DFT results

r²SCAN gives NaPaPt$_{4}$ [F-43m] a volume of the conventional unit cell of 431.8 Å³, a number of formula units Z of 4 and a volume per atom of 17.99 Å³.
PET-OMat-S (machine-learned potential) gives Sc$_{2}$IrAg [Fm-3m] a unit cell volume of 292.5 Å³ and a number of atoms in the cell of 16.
r²SCAN predicts that NiZr$_{8}$As$_{4}$Te$_{8}$ [R3m] has a volume of the conventional unit cell (hexagonal axes, 63 atoms) of 1668 Å³.
LAK predicts that MgTi$_{2}$W [P4/mmm] has a conventional cell volume (4 atoms) of 73.06 Å³ and a volume per atom of 18.26 Å³.
r²SCAN gives cubic NbC a cell volume V (Z = 4) of 89.98 Å³.
PBE+D3(BJ) predicts that ordered MoS$_{1.5}$Se$_{0.5}$ [Pmn2$_{1}$] has a unit cell volume of 214.6 Å³, a number of atoms in the cell of 12 and a volume per atom of 17.88 Å³.
r²SCAN predicts that RaSr7Al12O24Se2 [R3m] has a volume of the unit cell (hexagonal axes) of 2456 Å³, a number of atoms in the cell of 138 and a volume per atom of 17.80 Å³.
r²SCAN predicts that InAgTe$_{2}$ [P-42$_{1}$m] has a cell volume (8 atoms) of 232.5 Å³.